* rutile GeO2 in P42/mnm: DFT-PBE cell volume V (Z = 2) 59.65 Å³
* BaBrI in F-43m, No. 216: DFT-r2SCAN volume of the unit cell (Z = 4) 527.1 Å³
* silver indium gallium sulfide Ag2InGaS4 in I-4, No. 82: DFT-r2SCAN cell volume V (16 atoms) 368.8 Å³, volume per atom 23.05 Å³
* 2H-CuAlO2 in P63/mmc: DFT-PBEsol conventional cell volume 79.36 Å³, number of atoms in the cell 8
* Ir2S3 in Pbcn: PET-OMAD-S (machine-learned potential) unit cell volume 309.0 Å³, number of atoms in the cell 20, volume per atom 15.45 Å³
* Mo4AlGeC2 in P-6m2, No. 187: PET-OMat-S (machine-learned potential) cell volume V 107.2 Å³, number of atoms in the cell 8
* lanthanum mercury nitride La3HgN in Pm-3m, No. 221: DFT-r2SCAN unit cell volume 132.9 Å³, number of atoms in the cell 5
* YHf2TaO8 in I-4m2: r²SCAN+D3(BJ) unit-cell volume 322.3 Å³, number of atoms in the cell 24